We ran r2SCAN on tetragonal BaIr2Ga2 (space group I4/mmm, tetragonal) (NSP calculation) and found that its shear modulus is 46 GPa and its Young's modulus is 114 GPa.
We ran r2SCAN on rhombohedral Ti3VC2N2 (space group R-3m, rhombohedral) and found that its shear modulus is 212 GPa and its Young's modulus is 513 GPa.
When orthorhombic La3B2N4 (space group Immm, orthorhombic) is calculated with r2SCAN, the shear modulus is 78.7 GPa and the Young's modulus is 200 GPa.
We ran PBE on cubic NiMnF6 (space group Fm-3m, cubic) and found that its shear modulus is 43 GPa and its Young's modulus is 111 GPa.
We ran r2SCAN on tetragonal WNi2Ir4Ga (space group P4/mmm, tetragonal) and found that its shear modulus is 139 GPa and its Young's modulus is 360 GPa.
When tetragonal LaMo2Si2C (space group P4/mmm, tetragonal) is calculated with r2SCAN, the shear modulus is 108 GPa and the Young's modulus is 269 GPa.
When SmMgZn4 (space group F-43m) is calculated with PBE, the shear modulus is 23 GPa and the Young's modulus is 60 GPa.
When cubic K2NaMoF6 (space group Fm-3m, cubic) is calculated with r2SCAN, the shear modulus is 24.5 GPa and the Young's modulus is 63 GPa.
We ran r2SCAN+rVV10 on LiAu3S2 (space group Ibam) and found that its shear modulus is 6 GPa and its Young's modulus is 17 GPa.
We ran r2SCAN on tetragonal EuRu2P2 (space group I4/mmm, tetragonal) and found that its shear modulus is 61 GPa and its Young's modulus is 149 GPa.
When cubic RuPdP (space group F-43m, cubic) is calculated with r2SCAN, the shear modulus is 88 GPa and the Young's modulus is 234 GPa.
We ran r2SCAN on tetragonal WCoSi (space group P4122, tetragonal) and found that its shear modulus is 159 GPa and its Young's modulus is 403 GPa.
When orthorhombic NbVP (space group Pnma, orthorhombic) is calculated with PBE, the shear modulus is 111 GPa and the Young's modulus is 284 GPa.
We ran r2SCAN on hexagonal U2Cr (space group P6/mmm, hexagonal) and found that its shear modulus is 158 GPa and its Young's modulus is 349 GPa.
We ran r2SCAN+rVV10 on trigonal HgTlSi7As (space group P3m1, trigonal) and found that its shear modulus is 24.1 GPa and its Young's modulus is 60.6 GPa.
We ran PBE on Sc3SiN (space group Pm-3m) and found that its shear modulus is 84 GPa and its Young's modulus is 204 GPa.
We ran r2SCAN+rVV10 on rhombohedral Tl2PbTe2 (space group R3m, rhombohedral) and found that its shear modulus is 14 GPa and its Young's modulus is 36 GPa.
We ran r2SCAN on orthorhombic Gd3B2N4 (space group Immm, orthorhombic) and found that its shear modulus is 102 GPa and its Young's modulus is 254 GPa.
When tetragonal K2Li4Te3 (space group P4/nmm, tetragonal) is calculated with r2SCAN, the shear modulus is 15 GPa and the Young's modulus is 37 GPa.
When PaFeC2 (space group Amm2) is calculated with r2SCAN, the shear modulus is 98.4 GPa and the Young's modulus is 255 GPa.
When tetragonal PbHgF4 (space group P4/mmm, tetragonal) is calculated with r2SCAN, the shear modulus is 11 GPa and the Young's modulus is 33 GPa.
When EuNbO3 (space group Pm-3m) is calculated with r2SCAN, the shear modulus is 81.6 GPa and the Young's modulus is 215 GPa.
When Gd3Ag2Al7 (space group R-3m) is calculated with r2SCAN, the shear modulus is 61 GPa and the Young's modulus is 149 GPa.
When cubic AuPbBi (space group F-43m, cubic) is calculated with r2SCAN, the shear modulus is 12.3 GPa and the Young's modulus is 34.5 GPa.
When cubic Ba2Sn (space group Fm-3m, cubic) is calculated with r2SCAN+rVV10, the shear modulus is 11 GPa and the Young's modulus is 27 GPa.
When orthorhombic Mg2PCl (space group Pmc21, orthorhombic) is calculated with r2SCAN, the shear modulus is 14 GPa and the Young's modulus is 36 GPa.
We ran r2SCAN+rVV10 on cubic Rb4Ga4Sn19 (space group P-43n, cubic) and found that its shear modulus is 25 GPa and its Young's modulus is 62 GPa.
When B2 NdTl is calculated with r2SCAN, the shear modulus is 19 GPa and the Young's modulus is 51 GPa.
When tetragonal LiEu2MgH6 (space group P4/mmm, tetragonal) is calculated with r2SCAN, the shear modulus is 35.3 GPa and the Young's modulus is 85 GPa.
When cubic Rh2As (space group Fm-3m, cubic) is calculated with r2SCAN, the shear modulus is 80 GPa and the Young's modulus is 212 GPa.
When orthorhombic Sc3CoC4 (space group Immm, orthorhombic) is calculated with r2SCAN, the shear modulus is 132 GPa and the Young's modulus is 322 GPa.
When trigonal Ta2Re (space group P-3m1, trigonal) is calculated with r2SCAN, the shear modulus is 108 GPa and the Young's modulus is 284 GPa.